First-principles data

[HSE] Ba2CuTeO6 (space group C2/m, monoclinic): theoretical band gap = 3.5 eV
[LMBJ] C4H12Al2B12Cl12 (space group P21/c, monoclinic), under 2 GPa: theoretical band gap = 4.2 eV
[r²SCAN] orthorhombic La4310 (space group Cmce, orthorhombic): theoretical band gap = 0.0 eV
[HSE] Ni3Fe intermetallic (space group P63/mmc, hexagonal), (0001) surface plane, 6.0 Å thin film: theoretical band gap = 0.0 eV